First-principles data

Crystal  Space group  System  Theory  Magnetic-ion share of the DMFT DOS at the gap edge where that share is smaller (0 if gapless or if a wide band sets the gap) [%]
nickel silicide Ni₃Si₂  Cmcm, #63  double counting: fixed, bands: r2scan, kelvin: 600  r2SCAN+DMFT at 600 K with a fixed double counting  0.00
Ti3VN5  Cm  double counting: following, bands: r2scan, kelvin: 600  r2SCAN+DMFT at 600 K  0.00